DFT results

r2SCAN+rVV10 run on calcium silver uranium selenide Ca2Ag2USe6 (C2/m) finished: energy above hull = 101 meV/atom, cohesive energy = 4.22 eV/atom, density = 5.71 g/cm³, formation energy with spin-orbit coupling = -1.240 eV/atom
DFT-r2SCAN run on zinc indium gallium oxide ZnInGaO4 (Cmcm) finished: energy above hull = 62 meV/atom, cohesive energy = 4.42 eV/atom, density = 6.25 g/cm³ [experiment: ZnInGaO4 (amorphous): density 5.9 g/cm³ (film, X-ray reflectivity)]
DFT-r2SCAN run on lithium fluoride LiF3 (R-3m) finished: energy above hull = 102 meV/atom, cohesive energy = 2.56 eV/atom, density = 2.46 g/cm³
r2SCAN+rVV10 run on SbSe6IF6 (P2/c) finished: energy above hull = 0.0 meV/atom, cohesive energy = 3.12 eV/atom, density = 4.34 g/cm³, formation energy with spin-orbit coupling = -1.279 eV/atom